Calculated properties

crystal & symmetry & functional & average electron effective mass [m_0] \\
\hline
C6H15N3O10P2 & P21 & r2SCAN+rVV10 & 15.00 \\
triclinic C$_{9}$H$_{6}$O$_{8}$Pb$_{2}$ & P$\bar{1}$ & r2SCAN+rVV10 & 4.00 \\